[r2SCAN] monoclinic Tc4N (C2/m, monoclinic): unit cell volume (Z = 2) = 125.9 Å³
[LAK] trigonal ScYAl2O6 (P-3m1, trigonal): unit cell volume = 112.4 Å³, number of formula units Z = 1
[r2SCAN] cubic Ge2MnReO6 (Fm-3m, cubic) (remark: doubtful): unit cell volume (40 atoms) = 464.5 Å³
[PBEsol] chalcopyrite MgSiAs2: unit cell volume = 374.1 Å³, number of atoms in the cell = 16
[r2SCAN] trigonal MgIn6Sn2 (P-3m1, trigonal): unit cell volume = 238.8 Å³, number of formula units Z = 1, volume per atom = 26.53 Å³
[PBEsol] In2Ga2P2AsSb (C2): unit cell volume (16 atoms) = 404.8 Å³, volume per atom = 25.30 Å³
[r2SCAN] orthorhombic Ca3In2O6 (Pmc21, orthorhombic): unit cell volume = 583.4 Å³, number of formula units Z = 4
[PBEsol] monoclinic CaAlTiN3 (Cc, monoclinic): unit cell volume = 310.6 Å³, number of atoms in the cell = 24, volume per atom = 12.94 Å³
[r2SCAN] K5ReO6 (C2/m): unit cell volume = 396.7 Å³, number of atoms in the cell = 24
[r2SCAN+rVV10] trigonal Sb4AsTe7 (P-3m1, trigonal): unit cell volume = 377.5 Å³, number of formula units Z = 1
[LDA] hexagonal W3Co2Al3 (P-62m, hexagonal): unit cell volume = 110.5 Å³, number of formula units Z = 1
[HSE06] monoclinic Sr2BiNbO6 (C2/m, monoclinic): unit cell volume (Z = 2) = 294.1 Å³
[PET-OMat-S+D3(BJ) (machine-learned potential)] monoclinic PTaBr8 (P2/m, monoclinic): unit cell volume (Z = 1) = 288.4 Å³, volume per atom = 28.84 Å³
[rVV10] monoclinic HfNb3S8 (C2/m, monoclinic): unit cell volume = 493.1 Å³, number of formula units Z = 2
[rVV10] trigonal Sn3Ge8Pb (P3m1, trigonal): unit cell volume = 353.8 Å³, number of atoms in the cell = 12, volume per atom = 29.48 Å³
[PET-OMat-S (machine-learned potential)] yavapaiite-type BaHfP2O8: unit cell volume (24 atoms) = 370.3 Å³, volume per atom = 15.43 Å³